Calculated properties

Crystal	Symmetry	Case	Theory	Zero-phonon line for hole capture in charge state 0 [eV]	Franck–Condon shift for hole capture at charge 0 [eV]	Mean phonon energy E$_{ph}$ for capture of a hole by the 0 charge state [meV]	Lower-bound estimate of the Huang–Rhys parameter S for hole trapping in charge state 0	Classical barrier ΔE$_{b}$ for non-radiative hole capture in the 0 charge state [eV]	Emission maximum assuming radiative hole capture by a center of charge 0 [eV]
6H-Ba$_{4}$O$_{9}$Ta$_{2}$	P6$_{3}$/m	$\mathrm{Mo_{Ta}}$ defect	r2SCAN with HSE06 band edges	3.49	0.99	70	14.1	1.58	2.50